{"compound": "zincblende aluminum phosphide", "method": "r2SCAN meta-GGA", "unit-cell volume (8 atoms) [Å³]": 164.4}
{"compound": "TiMo2", "space_group": "#139", "method": "r2SCAN meta-GGA", "volume of the conventional unit cell (Z = 2) [Å³]": 94.50}
{"compound": "Rb3Ag3Sb2", "space_group": "#166", "method": "r2SCAN meta-GGA", "unit cell volume (hexagonal axes) [Å³]": 815.8, "number of formula units Z": 3}
{"compound": "CuGaSSe", "space_group": "#156", "method": "DFT (PBEsol)", "unit cell volume (4 atoms) [Å³]": 81.84}
{"compound": "B3As2P", "space_group": "Imm2", "method": "HSE06+D3", "unit cell volume (Z = 2) [Å³]": 150.1}
{"compound": "Si5Ge3", "space_group": "#8", "method": "r2SCAN meta-GGA", "unit cell volume [Å³]": 336.0, "number of formula units Z": 2, "volume per atom [Å³]": 21.00}
{"compound": "Ag4InF7", "space_group": "P-1", "method": "r2SCAN meta-GGA", "unit-cell volume (Z = 1) [Å³]": 173.0}
{"compound": "Ni4TiAl3", "space_group": "#229", "method": "DFT (PBEsol)", "volume of the unit cell [Å³]": 193.6, "number of atoms in the cell": 16}
{"compound": "C13H12N4O7", "space_group": "#2", "method": "r2SCAN+rVV10", "unit cell volume (Z = 2) [Å³]": 679.7, "volume per atom [Å³]": 9.440}
{"compound": "PtAuSn4", "space_group": "#123", "method": "r2SCAN meta-GGA", "unit cell volume [Å³]": 144.2, "number of atoms in the cell": 6, "volume per atom [Å³]": 24.04}
{"compound": "NbWCo6", "space_group": "#187", "method": "PET-OMat-S (machine-learned potential)", "unit cell volume (Z = 1) [Å³]": 94.25, "volume per atom [Å³]": 11.78}
{"compound": "TaMo4", "space_group": "#87", "method": "r2SCAN meta-GGA", "volume of the unit cell [Å³]": 160.4, "number of formula units Z": 2, "volume per atom [Å³]": 16.04}
{"compound": "Hf6P2As", "space_group": "#189", "method": "PET-OMat-S (machine-learned potential)", "unit cell volume [Å³]": 166.1, "number of formula units Z": 1}
{"compound": "Sc2Ni3Ru", "space_group": "#194", "method": "r2SCAN meta-GGA", "unit cell volume [Å³]": 169.0, "number of atoms in the cell": 12}
{"compound": "PbNbF7", "space_group": "#11", "method": "r2SCAN meta-GGA", "volume of the unit cell (18 atoms) [Å³]": 243.0}
{"compound": "Mn3Ru3Sn2", "space_group": "P4mm", "method": "PET-OMat-S (machine-learned potential)", "conventional cell volume (8 atoms) [Å³]": 121.8}
{"compound": "Rb2K2BeP2", "space_group": "#166", "method": "DFT (PBEsol)", "cell volume (hexagonal axes) [Å³]": 697.4, "number of atoms in the cell": 21}
{"compound": "NaLa2OsO6", "space_group": "#14", "method": "HSE06 hybrid DFT", "unit cell volume (Z = 2) [Å³]": 269.0}
{"compound": "Zn3SeTe2", "space_group": "P3m1", "method": "PET-OMAD-S (machine-learned potential)", "cell volume [Å³]": 156.7, "number of atoms in the cell": 6, "volume per atom [Å³]": 26.11}
{"compound": "LiScO2 (lithium scandate)", "space_group": "#166", "method": "MACE-MPA-0 (machine-learned potential)", "volume of the conventional unit cell (hexagonal axes, Z = 3) [Å³]": 125.3, "volume per atom [Å³]": 10.44}
{"compound": "SnGe", "space_group": "#164", "method": "BEEF-vdW", "unit cell volume [Å³]": 124.2, "number of atoms in the cell": 4}
{"compound": "PtCuAl", "space_group": "#164", "method": "DFT (PBEsol)", "cell volume V [Å³]": 81.07, "number of atoms in the cell": 6}
{"compound": "Tl2SrF4", "space_group": "I4/mmm", "method": "rev-vdW-DF2", "unit cell volume (Z = 2) [Å³]": 285.6}
{"compound": "Fe3Co4Ga", "space_group": "#229", "method": "DFT (PBE)", "cell volume [Å³]": 186.6, "number of atoms in the cell": 16}
{"compound": "SrCuGe2O6", "space_group": "#2", "method": "r2SCAN meta-GGA", "cell volume [Å³]": 288.8, "number of atoms in the cell": 20}
{"compound": "Sn3Pb5Se7Te", "space_group": "#6", "method": "DFT-LDA", "conventional cell volume [Å³]": 434.7, "number of atoms in the cell": 16}
{"compound": "CsAcTeSe", "space_group": "#160", "method": "PET-MAD-S 1.6 (machine-learned potential)", "volume of the conventional unit cell (hexagonal axes, 12 atoms) [Å³]": 501.1}
{"compound": "LaAuO3", "space_group": "#167", "method": "vdW-DF", "conventional cell volume (hexagonal axes, 30 atoms) [Å³]": 452.7, "volume per atom [Å³]": 15.09}
{"compound": "Pd7Cu2", "space_group": "#12", "method": "DFT (PBEsol)", "unit cell volume (Z = 2) [Å³]": 250.2}
{"compound": "TaNi", "space_group": "Pmma", "method": "HSE06 hybrid DFT", "unit cell volume [Å³]": 168.0, "number of atoms in the cell": 12}
{"compound": "NiCu5", "space_group": "#123", "method": "EAM (force field)", "volume of the unit cell (Z = 1) [Å³]": 70.08}
{"compound": "Ta7W", "space_group": "#65", "method": "EAM (force field)", "conventional cell volume (Z = 2) [Å³]": 282.9}